DFT results

## Cu6AlGe in P4/mmm, No. 123
DFT-HSE06 results
V/N: 13 Å3/atom

## SrWxMo1−xO4 (x = 0.5) in I41/a, No. 88, statistically disordered mixed crystal
DFT-r2SCAN results
V/N: 15 Å3/atom

## Ti6PdIn in Pm-3, No. 200
PET-MAD-S 1.6 (machine-learned potential) results
V/N: 17 Å3/atom

## Hf4AuIn3 in I4/mmm, No. 139
BEEF-vdW results
V/N: 21 Å3/atom

## Fe9S8 in Fm-3m
DFT-r2SCAN results
V/N: 17 Å3/atom

## TaNbSi3C5 in P3m1, No. 156, -2% [1-100] uniaxial strain
BEEF-vdW results
V/N: 12 Å3/atom

## MgMnGa2 in P4/mmm, No. 123
DFT-r2SCAN results
V/N: 16 Å3/atom

## ZnHgSTe in Pmm2, No. 25
Hartree-Fock+SOC results
V/N: 29 Å3/atom

## Ba4Cu2Au in P1, No. 1, ordered Cm structure
DFT-r2SCAN results
V/N: 39 Å3/atom

## Gd(HF)(BF4)2F in P21/m, No. 11
DFT-r2SCAN results
V/N: 12 Å3/atom

## Zr6AgSn in Pm-3, No. 200
OFR2 results
V/N: 21 Å3/atom

## CaSbF5 in P21/c
DFT-r2SCAN results
V/N: 15 Å3/atom

## SnGeO2 in P4/nmm, No. 129
r²SCAN+rVV10 results
V/N: 15 Å3/atom

## Ca2CdPBi in Cmc21, No. 36
DFT-PBEsol results
V/N: 26 Å3/atom

## PaZrI6 in P-31m, No. 162
r²SCAN+rVV10 results
V/N: 41 Å3/atom

## Rb2TcI2Cl4 in I4/mmm, No. 139
r²SCAN+rVV10 results
V/N: 32 Å3/atom

## Pt5CuAs in P4/mmm, No. 123
r²SCAN+rVV10 results
V/N: 15 Å3/atom

## TlMgGaF6 in Imma, No. 74
DFT-r2SCAN results
V/N: 15 Å3/atom

## ZrIrAs in Pnma, No. 62
r²SCAN+rVV10 results
V/N: 16 Å3/atom

## KAg2MnBr6 in P1, No. 1
r²SCAN+U+rVV10 results
V/N: 31 Å3/atom

## MgIn2GeN4 in I-42m, -1.5% biaxial strain in the (100) plane
PET-OMAD-S (machine-learned potential) results
V/N: 13 Å3/atom

## PbSn2HgS4 in P2/m, No. 10
DFT-r2SCAN results
V/N: 24 Å3/atom

## SrLaAgAl in F-43m
r²SCAN-L results
V/N: 29 Å3/atom

## ScNi4Zn in F-43m, No. 216
MACE-MPA-0 (machine-learned potential) results
V/N: 13 Å3/atom